We ran DFT (r2SCAN) on Sr2Au3Ge5 [Ibam, orthorhombic] and found that its average Sr Bader charge is 1.45 e, its average Au Bader charge is -0.89 e and its average Ge Bader charge is -0.05 e.
We ran DFT (r2SCAN) on Cr2CoIr [P4/mmm, tetragonal] and found that its average Cr Bader charge is 0.73 e, its average Co Bader charge is -0.15 e and its average Ir Bader charge is -1.32 e.
When EuBi2S4 [Pnma, orthorhombic] is calculated with DFT (r2SCAN), the average Eu Bader charge is 1.55 e, the average Bi Bader charge is 1.36 e and the average S Bader charge is -1.07 e.
We ran DFT (r2SCAN) on Sc6In2C [Fm-3m, cubic] and found that its average Sc Bader charge is 1.32 e, its average In Bader charge is -2.41 e and its average C Bader charge is -2.46 e.